We ran HSE on NaLi3Mn2Br4Cl4 (space group Pm) and found that its unit cell volume is 326.3 Å³ and its number of atoms in the cell is 14.

We ran optB88-vdW on BaZn2As2 (space group P-3m1) and found that its unit cell volume is 122.9 Å³ and its number of formula units Z is 1.

We ran r²SCAN on rhombohedral B1 Hf3 N1 (space group R3m, #160) and found that its unit cell volume (hexagonal axes, 15 atoms) is 226.5 Å³.

We ran GGA-PBE on orthorhombic Fe1 Mn1 Ni1 Pd1 (space group Pmmm, #47) and found that its unit cell volume (4 atoms) is 52.51 Å³.

When Li6Mn5O12 (space group C2) is calculated with PBE+U, the cell volume is 424.6 Å³ and the number of atoms in the cell is 46.

When tetragonal As2 Rb2 S1 Sc2 (space group I4/mmm, #139) is calculated with GGA-PBEsol, the unit cell volume is 395.3 Å³ and the number of formula units Z is 2.

We ran CHGNet 0.3.0 (machine-learned potential) on hexagonal Co3 Ir1 (space group P6<sub>3</sub>/mmc, #194) and found that its cell volume is 92.88 Å³ and its number of formula units Z is 2.

When rhombohedral Ge3 S1 Se3 Sn1 (space group R3m, #160) is calculated with GGA-PBEsol, the cell volume V (hexagonal axes) is 533.1 Å³, the number of atoms in the cell is 24 and the volume per atom is 22.21 Å³.

When tetragonal Ag1 Rh2 Y3 (space group P4/mmm, #123) is calculated with r²SCAN, the cell volume V (Z = 1) is 127.5 Å³ and the volume per atom is 21.25 Å³.

We ran SevenNet-l3i5 (machine-learned potential) on CsKAg2F6 (space group I422) (remark: doubtful) and found that its unit cell volume is 351.6 Å³ and its number of formula units Z is 2.

We ran GGA-PBEsol on monoclinic Be2 Mg1 S2 Se1 (space group Cc, #9) and found that its unit cell volume is 422.0 Å³ and its number of formula units Z is 4.

We ran r2SCAN+rVV10 on tetragonal ordered BeTe<sub>0.8</sub>S<sub>0.2</sub> (space group I-4m2, #119) and found that its cell volume V is 412.8 Å³ and its number of atoms in the cell is 20.

We ran GGA-PBEsol on orthorhombic Al5 Ni1 Rh2 (space group Pmm2, #25) and found that its unit cell volume (8 atoms) is 110.7 Å³ and its volume per atom is 13.84 Å³.

We ran r²SCAN on rhombohedral Al2 Ca3 O6 (space group R-3c, #167) and found that its unit cell volume (hexagonal axes) is 2707 Å³ and its number of atoms in the cell is 198.

We ran r²SCAN on orthorhombic B6 Pt1 Sc2 (space group Pbam, #55) and found that its cell volume V is 351.7 Å³, its number of formula units Z is 4 and its volume per atom is 9.770 Å³.

When ThOs4Sb12 (space group Im-3) is calculated with r²SCAN, the unit cell volume (34 atoms) is 816.0 Å³.

We ran MACE-MPA-0 (machine-learned potential) on tetragonal N2 O1 Zr2 (space group I4/mmm, #139) and found that its conventional cell volume is 182.8 Å³, its number of atoms in the cell is 10 and its volume per atom is 18.28 Å³.

We ran GGA-PBEsol on Fe2P-type Pt2Ge (space group P-62m) and found that its unit cell volume (Z = 3) is 136.9 Å³.

When orthorhombic Ru1 Ta6 W5 (space group Immm, #71) is calculated with HSE, the cell volume V (24 atoms) is 397.2 Å³.

When cubic Co1 Ge1 Ta1 (space group P-43m, #215) is calculated with GGA-PBEsol, the volume of the conventional unit cell is 189.5 Å³ and the number of atoms in the cell is 12.

When tetragonal Br1 Cl2 Cs2 I1 Sn1 (space group I4mm, #107) is calculated with r2SCAN+rVV10, the unit cell volume is 563.5 Å³ and the number of atoms in the cell is 14.

We ran PET-OMat-S (machine-learned potential) on monoclinic Br3 Cl1 Cs1 In1 Rb2 (space group Pm, #6) and found that its conventional cell volume is 341.5 Å³ and its number of formula units Z is 1.

We ran GGA-PBE on Co7P5As2 (space group Cmc21) and found that its unit cell volume is 700.6 Å³, its number of atoms in the cell is 56 and its volume per atom is 12.51 Å³.

We ran MACE-MPA-0 (machine-learned potential) on rhombohedral Mg1 O2 Zn1 (space group R3m, #160) and found that its cell volume (hexagonal axes) is 295.8 Å³ and its number of formula units Z is 6.